Simulation summary

| compound | space group | case | method | remark | magnetic moment [μ_B/atom] |
|---|---|---|---|---|---|
| Cu2AuVS4 | P-42m, #111 | - | r2SCAN | - | 0.00 |
| Cr4MnCoC2 | Pmc21, #26 | - | PBE | - | 0.00 |
| CaYbAs | I4/mmm, #139 | - | r2SCAN+rVV10 | the magnetic order is undecided | 0.02 |
| ThSbAs | Pnma, #62 | - | r2SCAN | - | 0.00 |
| CsCuF6 | R-3m, #166 | - | r2SCAN | - | 0.00 |
| Ca2LuVO6 | P21/c, #14 | - | r2SCAN | - | 0.00 |
| ilmenite MgSnO3 | - | - | r2SCAN | - | 0.00 |
| FeO2 | I-42d, #122 | - | HSE06 | - | 0.00 |
| ferroelectric LiNbO3 | R3c, #161 | - | r2SCAN+rVV10 | - | 0.00 |
| InGaTe2 | P63mc | - | HSE06+D3 | - | 0.00 |
| Na3NbO4 | C2, #5 | - | r2SCAN+rVV10 | - | 0.00 |
| SrSbO2Cl | Cmcm, #63 | - | r2SCAN+rVV10 | - | 0.00 |
| Ca2ZnBiAs | Cmc21, #36 | - | r2SCAN | - | 0.00 |
| YNiGe2 | Cmcm, #63 | - | r2SCAN | - | 0.00 |
| orthorhombic BaI2 | Pnma | - | r2SCAN+rVV10 | - | 0.00 |
| ZrTiBr3Cl3 | P31m | - | r2SCAN+rVV10 | - | 0.04 |
| TbZn2 | Imma | - | PBE | 4f moments left out | 0.00 |
| Li2BeTeBr2 | P3m1 | - | r2SCAN | - | 0.00 |
| NiSb | P63/mmc | on the lattice of NiAs | r2SCAN+rVV10 | - | 0.00 |
| ScMoO3 | R32, #155 | - | r2SCAN+U | - | 0.00 |
| La2CuGaO6 | R-3 | - | r2SCAN | - | 0.00 |
| BaSn2V2O8 | R-3m, #166 | - | r2SCAN | - | 0.00 |
| K3Na3La4O9 | R3m, #160 | - | r2SCAN | - | 0.00 |
| Sn5Sb2Te6Se2 | P-3m1, #164 | - | r2SCAN+rVV10 | - | 0.00 |
| rhombohedral CaUO4 | - | - | r2SCAN+rVV10 | - | 0.00 |
| BaSnSiS4 | Ama2, #40 | - | PBE | - | 0.00 |
| CdSn4Te5 | I4/m | - | r2SCAN | - | 0.00 |
| Zr4CN2S2 | R-3m, #166 | - | PBE | - | 0.00 |
| Mg2Ti3N5 | P-1 | - | r2SCAN | - | 0.00 |
| NaAu2Sn2 | I4/mmm, #139 | - | r2SCAN | - | 0.00 |
| AuCN | P6mm, #183 | - | r2SCANh | - | 0.00 |
| ullmannite-type PdSbSe | - | - | r2SCAN+rVV10 | - | 0.00 |